Calculated properties

formula; space group; system; method; result
MgZn4Se5; I-4; -; hybrid DFT (HSE06); "calculated max. energy gap near E_F 2.579 eV; calculated E_LUMO − E_HOMO 2.579 eV"
LuScH2Br4; P-6m2; (1+1) SL; vdW-DF-C09; direction-averaged hole mass m_h (harmonic mean) 1.302 m0
Ba4MnPa3O12; Im-3m; -; DFT (r2SCAN); "spontaneous magnetization 0.21 T; spin polarization ratio at the Fermi level 100 %"
Ba2InOsO6; Fm-3m; -; hybrid DFT (HSE06); calculated bandgap energy 2.41 eV